{"compound": "CeMnRu2Si2", "space_group": "Cmmm", "method": "r2SCAN meta-GGA", "unit cell volume (12 atoms) [Å³]": 195.2, "volume per atom [Å³]": 16.27}
{"compound": "BaCaSnAsP", "space_group": "#36", "method": "DFT (PBEsol)", "volume of the unit cell [Å³]": 568.8, "number of atoms in the cell": 20, "volume per atom [Å³]": 28.44}
{"compound": "Li2CrNbV2O8", "space_group": "C2/c", "method": "r2SCAN meta-GGA", "volume of the conventional unit cell [Å³]": 588.6, "number of formula units Z": 4}
{"compound": "CuC2N4H3", "space_group": "#14", "method": "r2SCAN+rVV10", "unit cell volume (40 atoms) [Å³]": 361.6}
{"compound": "Ba3Gd2P4S16", "space_group": "#60", "method": "r2SCAN meta-GGA", "volume of the unit cell [Å³]": 2558, "number of atoms in the cell": 100, "volume per atom [Å³]": 25.58}
{"compound": "CuInBr4", "space_group": "#82", "method": "r2SCAN meta-GGA", "remark": "doubtful: two programs disagree under PBEsol", "unit cell volume [Å³]": 379.9, "number of formula units Z": 2}
{"compound": "In4N2PAs", "space_group": "#156", "method": "MS1", "cell volume [Å³]": 168.6, "number of atoms in the cell": 8, "volume per atom [Å³]": 21.08}
{"compound": "TaMoS3Te", "space_group": "#156", "method": "rev-vdW-DF2", "unit cell volume (Z = 1) [Å³]": 121.2, "volume per atom [Å³]": 20.20}
{"compound": "Cd2BeO3", "space_group": "#4", "method": "r2SCAN meta-GGA", "volume of the conventional unit cell (Z = 12) [Å³]": 803.5}
{"compound": "Ga2AlSb3", "space_group": "#20", "method": "DFT-LDA", "unit cell volume [Å³]": 671.7, "number of formula units Z": 4}
{"compound": "MgCuAs", "space_group": "#129", "method": "HSEsol", "cell volume (Z = 2) [Å³]": 96.90}
{"compound": "Ca2Zn3Al", "space_group": "#194", "method": "DFT (PBEsol)", "unit-cell volume (12 atoms) [Å³]": 233.1, "volume per atom [Å³]": 19.42}
{"compound": "Ce3Ga", "space_group": "#221", "method": "DFT (PBE)", "conventional cell volume (Z = 1) [Å³]": 101.7}
{"compound": "Na10SrSn12", "space_group": "#217", "method": "r2SCAN meta-GGA", "unit cell volume (46 atoms) [Å³]": 1428, "volume per atom [Å³]": 31.04}
{"compound": "Li2SiO3", "space_group": "#36", "method": "PET-OMATPES (a learned potential that was trained on r2SCAN), at its own relaxed structure and not DFT's", "unit cell volume (24 atoms) [Å³]": 232.3}
{"compound": "Ga2Al2PAs3", "space_group": "#8", "method": "DFT (PBEsol)", "unit cell volume [Å³]": 354.4, "number of atoms in the cell": 16}
{"compound": "ZrTiSi2O8", "space_group": "#6", "method": "PET-OMat-S (machine-learned potential)", "volume of the conventional unit cell [Å³]": 239.4, "number of atoms in the cell": 12}
{"compound": "Zn4PTe2Br", "space_group": "#25", "method": "PET-MAD-S 1.6 (machine-learned potential)", "unit cell volume (Z = 1) [Å³]": 211.3}
{"compound": "Ge2SiSe6", "space_group": "C2/c", "method": "r2SCAN+rVV10", "conventional cell volume [Å³]": 959.8, "number of formula units Z": 4, "volume per atom [Å³]": 26.66}
{"compound": "BaCoF6", "space_group": "R-3m", "method": "MACE-MPA-0 (machine-learned potential)", "conventional cell volume (hexagonal axes, 24 atoms) [Å³]": 365.4, "volume per atom [Å³]": 15.23}
{"compound": "La2Ru3CoGa4", "space_group": "P-4m2", "method": "PET-OMat-S (machine-learned potential)", "unit cell volume (Z = 1) [Å³]": 188.6}
{"compound": "In5Al3P5As3", "space_group": "P3m1", "method": "r2SCAN meta-GGA", "conventional cell volume [Å³]": 394.4, "number of atoms in the cell": 16}
{"compound": "Eu3Pd6Sn5", "space_group": "#59", "method": "PBE+U", "unit cell volume (Z = 2) [Å³]": 627.8}
{"compound": "V2MoO8", "space_group": "#35", "method": "DFT (PBEsol)", "unit cell volume [Å³]": 283.0, "number of formula units Z": 2}